Calculated properties

Rh4ScY3 [P4/mmm] was studied in r2SCAN, where its unscreened plasma energy of the conduction electrons equals 4.78 eV, its minimum Drude plasma frequency over polarization directions equals 4.70 eV, its energy of the lowest plasmon mode equals 10.90 eV, its localised surface plasmon Q factor (−ε1/ε2) for 633 nm light equals 0.49, its solar absorptance at zero transmittance equals 40 % and its luminous transmittance T_lum for a 10 nm thin film equals 45 %.
La2P2PdPt [P-6m2] (-2% biaxial strain in the (0001) plane) was studied in LDA, where its theoretical bandgap energy equals 0.0 eV.
ordered Ga0.2Al0.8P [Imm2] was studied in r2SCAN with spin–orbit coupling, where its a-axis electrical conductivity per relaxation time σ/τ of the undoped material at 900 K equals 0.00011 ×10¹⁸ per Ω m s, its relaxation-time-normalized electrical conductivity of the undoped crystal parallel to the b axis at 900 K equals 9.3e-05 ×10¹⁸ per Ω m s and its undoped electrical conductivity over relaxation time along the c axis at 900 K equals 0.00010 ×10¹⁸ per Ω m s.
Within r2SCAN, Sc11Se12 [Cmmm] is found to have an atomic volume of 21 Å³/atom.
Within r2SCAN+rVV10, BiCl6Yb [C2] is found to have a bismuth electric field gradient (Vzz) of 3.55 ×10²¹ V/m², an electric field gradient asymmetry η at the bismuth nucleus of 0.51, an absolute value of the nuclear quadrupole coupling constant of bismuth of 36.2 MHz and a highest zero-field quadrupole resonance frequency of the Bi nuclei of 5.91 MHz.
The 121Sb Mössbauer spectrum of Pd6GaSb [P4/mmm] was studied in r2SCAN, where its chemical isomer shift of antimony with respect to InSb equals 0.31 mm/s, its Sb quadrupole interaction eQV_zz equals -0.65 mm/s, its antimony electric field gradient (Vzz) equals 1.49 ×10²¹ V/m² and its electric field gradient asymmetry η at the antimony nucleus equals 0.00.
BaIn4 [C2/m] was studied in r2SCAN, where its n(Ba 5p) per atom summed over filled states equals 5.9, its normalized first moment of the occupied Ba 5p projected density of states about EF equals -14.13 eV, its n(In 5s) per atom summed over filled states equals 1.2, its normalized first moment of the occupied In 5s projected density of states about EF equals -5.52 eV, its n(In 5p) per atom summed over filled states equals 2.2 and its normalized first moment of the occupied In 5p projected density of states about EF equals -2.76 eV.
Ca2CuNi2 [Cmce] was studied in r2SCAN+rVV10, where its density ρ equals 4.81 g cm⁻³, its formation energy ΔEcp relative to the most competing phases equals 10 meV per atom, its E_coh per atom equals 3.77 eV atom⁻¹ and its DOS(EF) equals 0.53 per eV per atom.
Mobile holes (h⁺) in silver yttrium double molybdate [C2/m] was studied in r2SCAN with spin–orbit coupling, where its Seebeck coefficient at 900 K and a carrier concentration of 1e+18 cm⁻³ equals 770 μV/K, its Seebeck coefficient at 900 K and a carrier concentration of 1e+19 cm⁻³ equals 572 μV/K, its Seebeck coefficient at 900 K and a carrier concentration of 1e+20 cm⁻³ equals 373 μV/K and its Seebeck coefficient at 900 K and a carrier concentration of 1e+21 cm⁻³ equals 173 μV/K.
melt-quenched amorphous Ge20Te38S42 (at.%) was studied in r2SCAN+rVV10 (remark: a learned potential made the glass; the alloy has partly unmixed), where its ⟨Z*⟩ of Ge equals 2.70 e, its ⟨Z*⟩ of S equals -1.50 e and its ⟨Z*⟩ of Te equals 0.22 e.
Within LDA, MgO8Sb4 [P-1] (on the lattice of MgBi4O8) is found to have a theoretical smallest valence-to-conduction band gap at the same k-point of 1.782 eV.
LaSi3 [P63/mmc] was studied in r2SCAN, where its unscreened plasma energy of the conduction electrons equals 6.34 eV, its minimum Drude plasma frequency over polarization directions equals 3.95 eV, its energy of the lowest plasmon mode equals 14.37 eV, its localised surface plasmon Q factor (−ε1/ε2) for 633 nm light equals 0.02, its solar absorptance at zero transmittance equals 36 % and its luminous transmittance T_lum for a 10 nm thin film equals 16 %.
BiSb3Se6 [P21/m] was studied in r2SCAN+rVV10 shifted to the HSE06 gap, where its theoretical optical absorption onset relative to Eg equals 0.32 eV, its energy at which direct absorption first reaches 10 per micrometre equals 1.65 eV, its direct absorption coefficient at 589 nm equals 24 per μm and its limiting efficiency of a 0.5-micrometre-thick solar cell based on the direct absorption spectrum equals 21.1 %.
Ba2InLi6 [P-3m1] was studied in HISS, where its D(E) averaged from about 0.2 eV below to about 0.2 eV above EF equals 0.409 states/eV per atom.
Within r2SCAN+U, Ba5O14V5 [C2/m] is found to have a percent change in lattice parameter a per 1% change in volume of 0.36, a per cent change in b-axis length for a unit-cell volume change of 1 per cent of 0.35 and a percentage lattice strain Δc/c at 1% volume dilatation of 0.29.
Within r2SCAN with spin–orbit coupling, electrons in AgIn2SbTe2 [Cmc21] (remark: The undoped crystal's own electrons and holes change the coefficient by 10 μV/K or more up to 10¹⁸ per cm³ at 600 K and up to 10¹⁹ at 900 K, and the second set's often at heavier doping and lower temperature too. Those values hang on the gap, and on giving electrons and holes the same relaxation time. r2SCAN usually makes a gap too narrow. HSE06 gives these bands a gap of 0.35 eV) is found to have a Seebeck coefficient at 300 K and a carrier concentration of 1e+18 cm⁻³ of -175 μV/K, a Seebeck coefficient at 300 K and a carrier concentration of 1e+19 cm⁻³ of -56 μV/K and a Seebeck coefficient at 300 K and a carrier concentration of 1e+20 cm⁻³ of -75 μV/K.
Li2TlPuCl8 [Cmmm] was studied in r2SCAN+rVV10, where its saturation magnetisation μ_0M_s equals 0.20 T.
Within r2SCAN, Ga4NiPd2Sr [R-3m] is found to have a volume-normalized absorption cross section of a small nanosphere in water (400–700 nm) of 24 μm²/μm³ and a volume-normalized absorption cross section of a small nanosphere in water (700–1350 nm) of 5.6 μm²/μm³.
InRu2Ti [Fm-3m] was studied in PET-OMat-S (machine-learned potential), where its lowest zone-center optical phonon frequency (negative if imaginary) equals 162.4 cm-1.
N on S's site in RhSF [P3m1] (in the growth that favours it most) was studied in r2SCAN+rVV10 with HSE06 band edges, where its formation energy ΔEf with the Fermi level at the center of the bandgap equals 2.17 eV.
AlCuZn [P21/m] was studied in r2SCAN, where its average net Bader charge per Cu atom equals -0.76 e, its average net Bader charge per Zn atom equals -0.34 e and its average net Bader charge per Al atom equals 1.10 e.
A two-dimensional (2D) nanosheet of ordered Sb2S1.5Te1.5 [P2/m] (3 layers) was studied in MACE-MPA-0+D3(BJ) (machine-learned potential), where its cleavage energy Ecl equals 0.4 J m⁻².
Within r2SCAN+rVV10 with HSE06 band edges, F on the S site (F_S) in Ag2BaS3SeSn [P1] (site 1a at 0.56 0.65 0.48, in the growth that favours it most) is found to have a charge-state +1 formation energy (EF at the VB maximum) of 1.62 eV and a charge-state -1 formation energy (EF at the VB maximum) of 2.12 eV.
Cl2FRbV [P4/mmm] was studied in r2SCAN+U, where its effective mass of conduction electrons within the a–b plane equals 1.2 mₑ.
Within r2SCAN, B14Rh20Y7 [Fmmm] is found to have a 4d-projected local density of states at the Fermi level per eV per yttrium atom of 0.37, a 4d-projected local density of states at the Fermi level per eV per rhodium atom of 0.38 and a 2p-projected local density of states at the Fermi level per eV per boron atom of 0.20.
Within r2SCAN, BiLaO4 [P21/c] is found to have a Fröhlich coupling constant α for electrons of 1.63, an electron polaron binding energy Ep of 91 meV, a polaron effective mass m*p (electron) of 0.80 mₑ, a hole Fröhlich coupling constant of 3.74, a hole polaron binding energy of 218 meV and an effective longitudinal optical phonon frequency of 55 meV.
Within HISS, V3Ru2Fe2 [C2/m] (spins parallel) is found to have a maximum local spin moment of 3.005 μB.
Ir4MgSn3Y2 [P-4m2] was studied in r2SCAN, where its ρλ along the worst axis equals 23.1 ×10⁻¹⁶ Ω m².
Within r2SCAN, Co6FeZn [P-6m2] is found to have a formation energy from the elements of 0.1 eV atom⁻¹.
LiO4Ti2 [C2/m] was studied in r2SCAN+U, where its K0 equals 151 GPa.
Within r2SCAN+rVV10 with HSE06 band edges, an orthorhombic dicobalt silicide (001)/cubic magnesium sulfide (100) stack (remark: this method failed a lab check: a barrier's change between two metals on one substrate) is found to have an n-SBH of 1.48 eV and a p-SBH of 2.36 eV.
Within r2SCAN, V3Cr2Al [P4/mmm] is found to have a n(V 3d) per atom summed over filled states of 3.9, a normalized first moment of the occupied V 3d projected density of states about EF of -1.72 eV, a n(Cr 3d) per atom summed over filled states of 5.2, a normalized first moment of the occupied Cr 3d projected density of states about EF of -1.75 eV, a n(Al 3p) per atom summed over filled states of 2.5 and a normalized first moment of the occupied Al 3p projected density of states about EF of -3.09 eV.